Calculated properties

r²SCAN gives monoclinic La3YIr2 (No. 12) a net moment per formula unit of 0.28 μB. GGA-PBEsol gives hexagonal Ru2CoNi (No. 187) (remark: another spin order may be lower) a total spin moment of 0.79 μB per formula unit. r²SCAN predicts that tetragonal RbNaMoO4 (No. 82) has a net magnetic moment of 0.00 μB per formula unit. PBE+D3(BJ) gives monoclinic SnNbVS6 (No. 8) (remark: another spin order may be lower) a total magnetic moment of 0.98 μB per formula unit. r²SCAN gives cubic Sr2CrVO6 (No. 225) a net magnetisation of 0.00 μB per formula unit. rVV10 predicts that monoclinic Mo2OF8 (No. 12) has a total magnetic moment per formula unit of 2.00 μB. rev-vdW-DF2 predicts that hexagonal InGe2Cl6F (No. 187) has a total spin moment of 0.00 μB/formula unit. r²SCAN gives hexagonal Hf3Zr3ReSb2 (No. 189) (remark: the magnetic order is undecided) a total spin moment per formula unit of 0.30 μB. GGA-PBEsol predicts that cubic Ca3HgN (No. 221) has a net magnetic moment of 0.00 μB per formula unit. GGA-PBEsol predicts that Co6Pd2SiGe3 (P3m1) (remark: another spin order may be lower) has a total spin moment of 1.7 μB per formula unit. r²SCAN predicts that hexagonal Zr8Pb3C7 (No. 187) has a total magnetic moment of 0.00 μB per formula unit. r²SCAN predicts that rhombohedral LiBe2AlC2 (No. 160) has a magnetic moment of 0.00 μB per formula unit. r2SCAN+rVV10 predicts that rocksalt potassium iodide has a net magnetisation of 0.00 μB per formula unit. r²SCAN predicts that tetragonal Ra8SnO6 (No. 139) has a net magnetic moment of 0.00 μB per formula unit. r²SCAN gives Sc2As (P4/nmm) (remark: the magnetic order is undecided) a net magnetic moment of 0.3 μB per formula unit. r²SCAN gives LaPd2Pt (P4/mmm) a magnetic moment of 0.00 μB per formula unit. r²SCAN predicts that Ag3Sn3Ge2P6 (I-43m) has a magnetic moment of 0.00 μB/formula unit. r2SCAN+rVV10 predicts that rhombohedral ZrAg4As3 (No. 166) has a net magnetic moment of 0.00 μB per formula unit. r2SCAN-L gives CrAu5 (Cmmm) a magnetic moment of 0.00 μB per formula unit. r2SCAN+rVV10 predicts that monoclinic Li2ScZrSb8O15N (No. 5) has a magnetic moment of 0.00 μB per formula unit. r²SCAN gives rhombohedral Sc5SbTe4 (No. 166) a total magnetic moment of 0.00 μB/formula unit. r2SCAN+U gives tetragonal Sr2CrOsO6 (No. 126) a total spin moment per formula unit of 0.00 μB. PBE0 gives chalcanthite (CuSO4·5H2O) a magnetic moment of 1.00 μB per formula unit. rev-vdW-DF2 predicts that orthorhombic CuAsTe (No. 62) has a total spin moment of 0.00 μB per formula unit.